Calculated properties

[r2SCAN] hexagonal cadmium telluride: unit cell volume (4 atoms) = 141.2 Å³, volume per atom = 35.29 Å³